Calculated properties

At the r2SCAN+SOC level, Mo₃NbN₄ [#139] shows a cell volume V of 164.1 Å³ and a number of atoms in the cell of 16.

According to r2SCAN meta-GGA, Rh7Ni2 [P-31m] has a cell volume V (9 atoms) of 118.9 Å³.

According to MACE-MPA-0 (machine-learned potential), Nb3HfO8 [Cmmm] has a cell volume V (24 atoms) of 297.9 Å³.

At the DFT (PBEsol) level, AuCu₂In [#123] shows a cell volume V (Z = 1) of 60.30 Å³.

At the MACE-MPA-0 (machine-learned potential) level, MgPrPtIn3 [Pmma] shows a cell volume V (12 atoms) of 281.3 Å³.

According to r2SCAN meta-GGA, Co3AgCu2 [P3m1] has a cell volume V of 73.62 Å³, a number of formula units Z of 1 and a volume per atom of 12.27 Å³.

According to DFT (PBE), Sc₃CoSi₂Ge [#62] has a cell volume V (Z = 4) of 474.3 Å³.

According to r2SCAN meta-GGA, Zr₃TlC₂Sb [#156] has a cell volume V of 127.7 Å³ and a number of formula units Z of 1.

At the DFT (PBEsol) level, trivanadium tetrasulfide (V₃S₄) [#176] shows a cell volume V (14 atoms) of 222.1 Å³ and a volume per atom of 15.86 Å³.

According to r2SCAN+U, Fe3Ge2O8 [P21/c] has a cell volume V of 581.9 Å³, a number of formula units Z of 4 and a volume per atom of 11.19 Å³.

At the r2SCAN+D3(BJ) level, krypton (Kr) [#194] shows a cell volume V (2 atoms) of 92.67 Å³.

At the r2SCAN+rVV10 level, CaZnGeSb₂ [#187] shows a cell volume V (Z = 2) of 284.6 Å³.

At the r2SCAN+U level, MnFeSnSb₂(PO₄)₆ [#1] shows a cell volume V (35 atoms) of 449.4 Å³.

According to r2SCAN+rVV10, B₂TeO₅ [#15] has a cell volume V (64 atoms) of 833.3 Å³ and a volume per atom of 13.02 Å³.

According to r2SCAN meta-GGA, Hf2MoZn2 [Cmmm] has a cell volume V of 177.0 Å³ and a number of atoms in the cell of 10.

At the r2SCAN meta-GGA level, FeAu2 [C2/m] shows a cell volume V of 191.0 Å³ and a number of formula units Z of 4.

At the DFT (PBE) level, InGaAlN₃ [#44] shows a cell volume V of 126.2 Å³ and a number of atoms in the cell of 12.

At the r2SCAN meta-GGA level, CaLuIr₃Si [#166] shows a cell volume V (hexagonal axes, Z = 6) of 609.5 Å³.

At the DFT (PBE) level, TiTaO₄ [#115] shows a cell volume V of 63.14 Å³ and a number of formula units Z of 1.

At the HSE06 hybrid DFT level, CdHg₄Se₃STe [#20] shows a cell volume V of 1189 Å³ and a number of formula units Z of 4.

At the DFT-LDA level, marcasite iron ditelluride [#58] shows a cell volume V of 122.9 Å³ and a number of atoms in the cell of 6.

According to MACE-MPA-0+D3(BJ) (machine-learned potential), elemental selenium (Se) [#152] (remark: doubtful: it relaxed to a cell whose proportions differ from the given one's by over 8%) has a cell volume V of 86.16 Å³ and a number of atoms in the cell of 3.

According to r2SCAN+rVV10, KTiW₃Si₈N₁₆ [#187] has a cell volume V of 346.8 Å³, a number of formula units Z of 1 and a volume per atom of 11.96 Å³.

According to DFT (PBEsol), CaInI₃ [#63] has a cell volume V (Z = 4) of 751.9 Å³.

At the r2SCAN meta-GGA level, SmMgGa [P-62m] shows a cell volume V (Z = 3) of 210.9 Å³ and a volume per atom of 23.43 Å³.

At the GFN1-xTB (tight binding) level, In₂Ga₂Al₃P₇ [#160] shows a cell volume V (hexagonal axes, 42 atoms) of 966.6 Å³ and a volume per atom of 23.01 Å³.

At the DFT (PBE) level, Ta2Nb3N5 [R-3m] shows a cell volume V (hexagonal axes) of 324.0 Å³, a number of formula units Z of 3 and a volume per atom of 10.80 Å³.

According to r2SCAN+rVV10, Zr₆Al₆Sn₂C₉ [#164] has a cell volume V of 313.9 Å³ and a number of atoms in the cell of 23.

At the r2SCAN meta-GGA level, KLaSn₂O₆ [#123] shows a cell volume V (10 atoms) of 134.3 Å³.

At the r2SCAN meta-GGA level, antiperovskite Fe₃RhN shows a cell volume V (5 atoms) of 56.50 Å³ and a volume per atom of 11.30 Å³.

At the r2SCAN meta-GGA level, LiYBi₂ [#129] shows a cell volume V of 211.3 Å³, a number of atoms in the cell of 8 and a volume per atom of 26.41 Å³.

At the DFT (PBEsol) level, MgCdZnSe₃ [#186] shows a cell volume V (12 atoms) of 305.7 Å³.